DFT results

L1₁-ordered PtCu, +4.5% axial strain in the [0001] direction by SevenNet-0 (machine-learned potential) (remark: without LO-TO splitting) -> highest Γ-point phonon frequency 195 cm^-1
AlB2-type ZrB<sub>2</sub> in P6/mmm, -0.8% equibiaxial strain in (11-20) by r2SCAN meta-GGA (remark: without LO-TO splitting) -> highest Γ-point phonon frequency 799 cm^-1
tetragonal La<sub>2</sub>BiO<sub>4</sub>Br in P4mm by r2SCAN meta-GGA (remark: without LO-TO splitting) -> highest Γ-point phonon frequency 515 cm^-1
CsCl-type NiAl by DFT-LDA (remark: without LO-TO splitting) -> highest Γ-point phonon frequency 308 cm^-1
tetragonal ZrHfCN in P4/mmm by r2SCAN meta-GGA (remark: without LO-TO splitting) -> highest Γ-point phonon frequency 542 cm^-1
cubic TaWMo<sub>2</sub> in Fm-3m by r2SCAN meta-GGA (remark: without LO-TO splitting) -> highest Γ-point phonon frequency 238 cm^-1
orthorhombic SiNCl in Pmmn by r2SCAN+D4 (remark: without LO-TO splitting) -> highest Γ-point phonon frequency 831 cm^-1
trigonal Al<sub>4</sub>As<sub>3</sub>Bi in P3m1 by DFT (PBEsol) (remark: without LO-TO splitting) -> highest Γ-point phonon frequency 353 cm^-1